DFT results

| formula | symmetry | system | method | remark | E_surf [J/m^2] |
|---|---|---|---|---|---|
| PdNi2Si4 | R-3m | (11-20) surface, 9.1 Å film | SevenNet-l3i5 (machine-learned potential) | - | 1.2 |
| TiNb5(100) surface | Cmmm | 4.6 Å thick film | HSE | doubtful: it includes the strain energy of another functional's geometry | 2.2 |
| Cs2Bi2V2MoO12(31-2) surface | Cc | - | r²SCAN | - | 0.3 |
| L12 TiIr3(111) surface | Pm-3m | 4.4 Å thick film | HSE | doubtful: it includes the strain energy of another functional's geometry | 2.7 |
| UCoGe(010) surface | Pnma | 8.7 Å thick film | GGA-PBEsol | - | 1.7 |
| GdHgCd2 | Cmcm | (010) surface | r²SCAN | - | 0.7 |
| orthorhombic VO(SO4) | - | (011) facet, top layer a half layer of O, then S, a half layer of O and 2 O | r²SCAN+U | - | 0.6 |
| Zn(N3)2(110) surface | C2 | alt. termination | r²SCAN | may be polar | 0.5 |